Simulation summary

Task: estimate the r²SCAN result for orthorhombic Ba2NO3P (Pnma, #62).
Answer: single-axis rms displacement u_rms (Ba, 0 K) 0.038 Å, single-axis rms displacement u_rms (P, 0 K) 0.041 Å, single-axis rms displacement u_rms (O, 0 K) 0.065 Å and single-axis rms displacement u_rms (N, 0 K) 0.061 Å

Q: What does r2SCAN+rVV10 give for SrSb (P-62m)?
A: The single-axis rms displacement u_rms (Sr, 0 K) is 0.045 Å and the single-axis rms displacement u_rms (Sb, 0 K) is 0.041 Å.